Calculated properties

- As1 Ga3 P1 Sb1 (No. 8): PBEsol me* 0.04 m₀
- Mg1 Pb3 S4 (No. 123), +2% biaxial strain in the (001) plane: r2SCAN me* 0.19 m₀
- Al1 Bi1 O3 (No. 12), on the lattice of ScBiO3: HSE06 me* 0.74 m₀
- Ba2 Mo1 O6 Pb1 (No. 12): TASK me* 0.71 m₀
- S1 Si1 Te1 (No. 24): LMBJ me* 0.55 m₀
- C₈H₁₂ClCu (No. 2): r2SCAN+rVV10 me* 3.50 m₀
- lanthanum tungsten nitride (No. 161): r2SCAN me* 1.10 m₀
- bowieite (rhodium(III) sulfide): r2SCAN me* 1.30 m₀
- ordered GaP₀.₈Sb₀.₂ (No. 119): PBEsol me* 0.13 m₀
- Cl6 Cs2 K1 Sm1 (No. 225): r2SCAN+rVV10 me* 1.50 m₀
- O6 Ta2 Ti1 (No. 136): r2SCAN+U me* 2.50 m₀
- Ca2 H2 O6 S1 (No. 15): r2SCAN me* 0.54 m₀
- Mg1 O3 Zn2 (No. 156): LDA me* 0.22 m₀
- Mg5CdS6 (C2/m): r2SCAN me* 0.38 m₀
- N-Nb2O5 (C2/m), +1% biaxial strain in the (001) plane: PBEsol me* 0.67 m₀; vs lab value: unstrained Nb2O5 (phase not stated): electron mass 3 m_e (density-of-states)
- C₁₇H₁₈O₄S (No. 4): r2SCAN+rVV10 me* 8.80 m₀